First-principles data

compound; symmetry; method; result
Al6MoO12; No. 148; DFT-r2SCAN; "conventional cell volume (hexagonal axes) 513.7 Å³; number of formula units Z 3"
Cs2NaNF6; No. 225; DFT-r2SCAN; conventional cell volume (40 atoms) 627.1 Å³